Computed values

L12 TiPd3 (Pm-3m) by mBEEF => volume of the unit cell (4 atoms) 58.23 Å³, volume per atom 14.56 Å³
BaSrCo2O5 (Pmmm) by r2SCANh => volume of the unit cell (9 atoms) 118.0 Å³